## Ti4CN (space group Imma)
PBEsol results
cell volume V (24 atoms): 301.2 Å³
volume per atom: 12.55 Å³

## Tl4Pm3HoS8 (space group R-3m)
r²SCAN+rVV10 results
cell volume V (hexagonal axes): 1284 Å³
number of formula units Z: 3